[HSE] tetragonal Cs3IrF7 (space group P4/mbm, #127): computed bandgap = 2.14 eV
[optPBE-vdW] trigonal BaLaPt2Bi2 (space group P-3m1, #164): computed bandgap = 0.00 eV